{"formula": "Se2Te", "sg": "R-3m", "xc": "r2SCAN + spin-orbit coupling", "remark": "The undoped crystal's own electrons and holes change the coefficient by 10 μV/K or more up to 10¹⁹ per cm³ at 300 K, up to 10²⁰ at 600 K and up to 10²⁰ at 900 K, and the second set's often at heavier doping and lower temperature too. Those values, of which some even have their sign reversed, hang on the gap, and on giving electrons and holes the same relaxation time. r2SCAN usually makes a gap too narrow. HSE06 gives these bands a gap of 0.32 eV", "undoped Seebeck coefficient (a, 300 K) [μV/K]": -147, "undoped Seebeck coefficient (a, 600 K) [μV/K]": -82, "undoped Seebeck coefficient (a, 900 K) [μV/K]": -59, "undoped Seebeck coefficient (c, 300 K) [μV/K]": 66, "undoped Seebeck coefficient (c, 600 K) [μV/K]": 123, "undoped Seebeck coefficient (c, 900 K) [μV/K]": 155}